First-principles data

| Compound | Symmetry | Functional | Result |
|---|---|---|---|
| inverse Heusler Mn₂CoSi | - | DFT-r2SCAN | Im ε_inter at ħω = 3 eV 20; Im ε_inter at ħω = 5 eV 8.5 |
| Rb₂Sn₂BiP | P3m1, no. 156 | r²SCAN+rVV10 | Im ε_inter at ħω = 3 eV 13; Im ε_inter at ħω = 5 eV 6.5 |
| ScVZn4 | F-43m | DFT-r2SCAN | Im ε_inter at ħω = 3 eV 16; Im ε_inter at ħω = 5 eV 9.1 |
| Co₄ZnGe₆ | I-42m, no. 121 | DFT-r2SCAN | Im ε_inter at ħω = 3 eV 18; Im ε_inter at ħω = 5 eV 14 |
| ScIr₅ | Cmmm, no. 65 | DFT-r2SCAN | Im ε_inter at ħω = 3 eV 24; Im ε_inter at ħω = 5 eV 9.3 |
| Y₃Au₄Si₄ | Immm, no. 71 | DFT-r2SCAN | Im ε_inter at ħω = 0.5 eV 47; Im ε_inter at ħω = 0.75 eV 41; Im ε_inter at ħω = 1 eV 26; Im ε_inter at ħω = 1.25 eV 24; Im ε_inter at ħω = 1.5 eV 17; Im ε_inter at ħω = 2 eV 10 |
| Ba₂ZnSi | Amm2, no. 38 | DFT-r2SCAN | Im ε_inter at ħω = 0.5 eV 28; Im ε_inter at ħω = 0.75 eV 40; Im ε_inter at ħω = 1 eV 13; Im ε_inter at ħω = 1.25 eV 13; Im ε_inter at ħω = 1.5 eV 14; Im ε_inter at ħω = 2 eV 12 |
| Zr₃Rh₂Au | P4/mmm, no. 123 | DFT-r2SCAN | Im ε_inter at ħω = 3 eV 8.9; Im ε_inter at ħω = 5 eV 11 |